First-principles data

Crystal	Symmetry	Theory	Static dielectric constant ε0
Al3P2As	Imm2	DFT-PBEsol	10.9